Computed values

When Pb5STe2Se2 (Imm2) is calculated with SevenNet-l3i5 (machine-learned potential) (remark: doubtful: the cell and its end members may not have kept one structure), the energy of mixing from Pb5SSe4 and Pb5STe4 in the Immm structure is 12.48 meV/atom.